Computed values

Crystal & Symmetry & Theory & Remark & Result \\
\hline
ScAl3O6 & R-3 & GGA-PBEsol & - & volume of the conventional unit cell (hexagonal axes) 558.1 Å³; number of atoms in the cell 60 \\
Ga$_{5}$N$_{2}$P$_{2}$As & R3m & r²SCAN & - & volume of the conventional unit cell (hexagonal axes) 510.3 Å³; number of atoms in the cell 30 \\
zincospiroffite (Zn$_{2}$Te$_{3}$O$_{8}$) & - & BLYP & it relaxed far from the starting structure & volume of the conventional unit cell (52 atoms) 943.3 Å³ \\
Ni$_{3}$Pt & P6$_{3}$/mmc & MACE-MPA-0 (machine-learned potential) & - & volume of the conventional unit cell 97.67 Å³; number of formula units Z 2 \\
KLuTi$_{2}$O$_{6}$ & Amm2 & r²SCAN & - & volume of the conventional unit cell (20 atoms) 234.9 Å³ \\
Ti$_{2}$SnN & P6$_{3}$/mmc & HSE & - & volume of the conventional unit cell 114.5 Å³; number of atoms in the cell 8 \\
ordered Cd$_{0.5}$Mg$_{0.5}$S$_{0.5}$Te$_{0.5}$ & Pmm2 & MS0 & - & volume of the conventional unit cell 115.4 Å³; number of atoms in the cell 4; volume per atom 28.85 Å³ \\
TaMn & Cmmm & GGA-PBE & - & volume of the conventional unit cell (Z = 2) 58.90 Å³; volume per atom 14.73 Å³ \\
Au6InSb & I4/mmm & GGA-PBEsol & - & volume of the conventional unit cell (Z = 2) 298.7 Å³ \\
ordered Rb$_{0.5}$Li$_{0.5}$Br & I$\bar{4}$2d & r²SCAN & - & volume of the conventional unit cell (16 atoms) 508.8 Å³ \\
BaZn$_{2}$Al & Cmcm & MACE-MPA-0 (machine-learned potential) & - & volume of the conventional unit cell 406.2 Å³; number of formula units Z 4; volume per atom 25.39 Å³ \\
Au$_{2}$TiAl & Fm$\bar{3}$m & GGA-PBEsol & - & volume of the conventional unit cell 259.3 Å³; number of atoms in the cell 16 \\
cubic perovskite TlMnCl3 & Pm-3m & vdW-DF-cx & - & volume of the conventional unit cell (5 atoms) 120.6 Å³ \\
Ta$_{3}$Mo$_{2}$ & I4/mmm & DFT-LDA & - & volume of the conventional unit cell (Z = 2) 162.8 Å³ \\
BaLa$_{2}$MnS$_{5}$ & I4/mcm & r²SCAN & - & volume of the conventional unit cell 889.6 Å³; number of formula units Z 4 \\
CoAu$_{3}$ & Pm$\bar{3}$m & PET-OMat-S (machine-learned potential) & not the ground state & volume of the conventional unit cell 66.16 Å³; number of formula units Z 1 \\